First-principles data

When Li5Sr2Ag5 (Pmmm) is calculated with r2SCAN meta-GGA, the energy above hull is 12 meV/atom, the cohesive energy is 2.34 eV/atom, the states at Fermi level is 0.37 per eV per atom, the unenhanced Sommerfeld coefficient is 10.6 mJ/(mol K²) and the density is 4.80 g/cm³.

When MnZr2TaO8 (C2/m) is calculated with r2SCAN+U, the vibrational entropy (50 K) is 14 J/(mol K), the vibrational entropy (100 K) is 54 J/(mol K), the vibrational entropy (200 K) is 148 J/(mol K), the vibrational entropy (298 K) is 230 J/(mol K), the vibrational entropy (600 K) is 410 J/(mol K) and the vibrational entropy (1000 K) is 557 J/(mol K).